DFT results

MgIr2Al (P4/mmm) / r²SCAN / r2SCAN electron-phonon resistivity at room temperature in the lowest-resistivity direction: 2.09 μΩ-cm
B2 ScRh (Pm-3m) / r²SCAN / r2SCAN electron-phonon resistivity at room temperature in the lowest-resistivity direction: 3.64 μΩ-cm / resistivity anisotropy ρ_max/ρ_min (r2SCAN): 1 / ρph(77 K) from Ziman's formula with r2SCAN: 0.52 μΩ-cm / phonon-limited (1/ρ)(dρ/dT) at room temperature from r2SCAN: 0.37 % per K / Drude scattering time τ at room temperature: 65.6 fs / r2SCAN plasma frequency: 4.53 eV
Ta2ReTc (Fm-3m) / r²SCAN / r2SCAN electron-phonon resistivity at room temperature in the lowest-resistivity direction: 4.30 μΩ-cm / resistivity anisotropy ρ_max/ρ_min (r2SCAN): 1 / ρph(77 K) from Ziman's formula with r2SCAN: 0.55 μΩ-cm / phonon-limited (1/ρ)(dρ/dT) at room temperature from r2SCAN: 0.37 % per K / Drude scattering time τ at room temperature: 45.1 fs / r2SCAN plasma frequency: 5.02 eV
β-niobium monohydride / r²SCAN / r2SCAN electron-phonon resistivity at room temperature in the lowest-resistivity direction: 8.75 μΩ-cm / resistivity anisotropy ρ_max/ρ_min (r2SCAN): 1.19 / ρph(77 K) from Ziman's formula with r2SCAN: 1.18 μΩ-cm / phonon-limited (1/ρ)(dρ/dT) at room temperature from r2SCAN: 0.38 % per K / Drude scattering time τ at room temperature: 16.0 fs / r2SCAN plasma frequency: 5.73 eV
YbAuSi (Imm2) / r²SCAN / r2SCAN electron-phonon resistivity at room temperature in the lowest-resistivity direction: 19.88 μΩ-cm
Y2RhH2 (I4/mmm) / r²SCAN / r2SCAN electron-phonon resistivity at room temperature in the lowest-resistivity direction: 10.02 μΩ-cm / resistivity anisotropy ρ_max/ρ_min (r2SCAN): 1.71 / ρph(77 K) from Ziman's formula with r2SCAN: 1.91 μΩ-cm / phonon-limited (1/ρ)(dρ/dT) at room temperature from r2SCAN: 0.388 % per K / Drude scattering time τ at room temperature: 22.0 fs / r2SCAN plasma frequency: 4.37 eV
KPb2 (P63/mmc) / r²SCAN / r2SCAN electron-phonon resistivity at room temperature in the lowest-resistivity direction: 50.74 μΩ-cm / resistivity anisotropy ρ_max/ρ_min (r2SCAN): 1.02 / phonon-limited electrical resistivity at 77 K from the Ziman formula: 12.22 μΩ-cm / phonon-limited (1/ρ)(dρ/dT) at room temperature from r2SCAN: 0.337 % per K / τ_Drude (300 K, r2SCAN): 5.1 fs / r2SCAN plasma frequency: 4.34 eV
TiBeSi (P-6m2) / r²SCAN / r2SCAN electron-phonon resistivity at room temperature in the lowest-resistivity direction: 11.50 μΩ-cm / resistivity anisotropy ρ_max/ρ_min (r2SCAN): 1.28 / ρph(77 K) from Ziman's formula with r2SCAN: 0.95 μΩ-cm / phonon-limited (1/ρ)(dρ/dT) at room temperature from r2SCAN: 0.44 % per K / Drude scattering time τ at room temperature: 36.1 fs / r2SCAN plasma frequency: 3.17 eV
scandium monosulfide (P63/mmc) / r²SCAN / r2SCAN electron-phonon resistivity at room temperature in the lowest-resistivity direction: 37.23 μΩ-cm / resistivity anisotropy ρ_max/ρ_min (r2SCAN): 2.86 / ρph(77 K) from Ziman's formula with r2SCAN: 5.16 μΩ-cm / phonon-limited (1/ρ)(dρ/dT) at room temperature from r2SCAN: 0.386 % per K / τ_Drude (300 K, r2SCAN): 13.2 fs / r2SCAN plasma frequency: 2.80 eV
half-Heusler MgNiSb (F-43m) / r²SCAN / r2SCAN electron-phonon resistivity at room temperature in the lowest-resistivity direction: 8.63 μΩ-cm / resistivity anisotropy ρ_max/ρ_min (r2SCAN): 1 / ρph(77 K) from Ziman's formula with r2SCAN: 1.24 μΩ-cm / phonon-limited (1/ρ)(dρ/dT) at room temperature from r2SCAN: 0.366 % per K / τ_Drude (300 K, r2SCAN): 16.3 fs / r2SCAN plasma frequency: 5.89 eV
SrRh2Si2 (I4/mmm) / r²SCAN / r2SCAN electron-phonon resistivity at room temperature in the lowest-resistivity direction: 12.93 μΩ-cm / resistivity anisotropy ρ_max/ρ_min (r2SCAN): 1.46 / ρph(77 K) from Ziman's formula with r2SCAN: 2.37 μΩ-cm / phonon-limited (1/ρ)(dρ/dT) at room temperature from r2SCAN: 0.377 % per K / τ_Drude (300 K, r2SCAN): 16.4 fs / r2SCAN plasma frequency: 4.27 eV
LiYCu2P2 (P-3m1) / r²SCAN / r2SCAN electron-phonon resistivity at room temperature in the lowest-resistivity direction: 37.66 μΩ-cm
Rb2InSn3O8 (R-3m) / r²SCAN / r2SCAN electron-phonon resistivity at room temperature in the lowest-resistivity direction: 34.19 μΩ-cm / resistivity anisotropy ρ_max/ρ_min (r2SCAN): 18.20 / ρph(77 K) from Ziman's formula with r2SCAN: 2.28 μΩ-cm / phonon-limited (1/ρ)(dρ/dT) at room temperature from r2SCAN: 0.467 % per K / τ_Drude (300 K, r2SCAN): 16.8 fs / r2SCAN plasma frequency: 2.42 eV
ScCo2Si2 (I4/mmm) / r²SCAN / r2SCAN electron-phonon resistivity at room temperature in the lowest-resistivity direction: 9.05 μΩ-cm / resistivity anisotropy ρ_max/ρ_min (r2SCAN): 2.09 / phonon-limited electrical resistivity at 77 K from the Ziman formula: 1.39 μΩ-cm / phonon-limited (1/ρ)(dρ/dT) at room temperature from r2SCAN: 0.402 % per K / τ_Drude (300 K, r2SCAN): 20.5 fs / r2SCAN plasma frequency: 4.15 eV
LuMgIn2 (P4/mmm) / r²SCAN / r2SCAN electron-phonon resistivity at room temperature in the lowest-resistivity direction: 8.45 μΩ-cm / resistivity anisotropy ρ_max/ρ_min (r2SCAN): 1.07 / ρph(77 K) from Ziman's formula with r2SCAN: 1.69 μΩ-cm / phonon-limited (1/ρ)(dρ/dT) at room temperature from r2SCAN: 0.349 % per K / τ_Drude (300 K, r2SCAN): 19.0 fs / r2SCAN plasma frequency: 5.41 eV
Sc2Os (I4/mmm) / r²SCAN / r2SCAN electron-phonon resistivity at room temperature in the lowest-resistivity direction: 9.41 μΩ-cm / resistivity anisotropy ρ_max/ρ_min (r2SCAN): 4.42 / ρph(77 K) from Ziman's formula with r2SCAN: 3.22 μΩ-cm / phonon-limited (1/ρ)(dρ/dT) at room temperature from r2SCAN: 0.366 % per K / τ_Drude (300 K, r2SCAN): 32.1 fs / r2SCAN plasma frequency: 2.80 eV